We ran DFT (r2SCAN) on Co2AgCu2 (I4mm) and found that its unit cell volume is 124.7 Å³ and its number of formula units Z is 2.
We ran r2SCAN+rVV10 on Mg2 Ni1 Pd1 Sb2 (P-4m2) and found that its unit cell volume is 115.9 Å³ and its number of formula units Z is 1.
We ran DFT (PBEsol) on Na1 Sb1 Se1 Te1 (R3m) and found that its unit cell volume (hexagonal axes, Z = 3) is 336.3 Å³ and its volume per atom is 28.02 Å³.
We ran DFT (PBEsol) on Co1 Ni1 Si2 (Pmc21) and found that its unit cell volume is 92.71 Å³ and its number of atoms in the cell is 8.
We ran DFT (r2SCAN) on Ag2 La1 Lu1 O2 (Imma) and found that its unit cell volume is 466.8 Å³, its number of formula units Z is 4 and its volume per atom is 19.45 Å³.
We ran DFT (r2SCAN) on Bi2 O9 Ra3 Sr1 (P-3m1) and found that its unit cell volume (Z = 1) is 256.4 Å³.
When HP-bismuth trioxide is calculated with DFT (r2SCAN), the unit cell volume (20 atoms) is 320.9 Å³ and the volume per atom is 16.04 Å³.
When In1 N2 V4 Zn1 (P-6m2) is calculated with r2SCAN+rVV10+SOC, the unit cell volume (Z = 1) is 97.09 Å³.